Computed values

trigonal NbRuTa (P3m1) by r2SCAN → mean net atomic charge of Ta from Bader analysis 0.87 e, mean net atomic charge of Nb from Bader analysis 0.48 e, mean net atomic charge of Ru from Bader analysis -1.35 e
tetragonal NbNiTa2 (P4/mmm) by vdW-DF3-opt1 → DOS within ~0.2 eV of E_F 1.016 states/eV per atom, ⟨v_F⟩ 3.542 10⁵ m/s